DFT results

Q: What does DFT-r2SCAN give for CdGa4P4S [R3m]?
A: The cell volume (hexagonal axes, Z = 3) is 633.3 Å³ and the volume per atom is 21.11 Å³.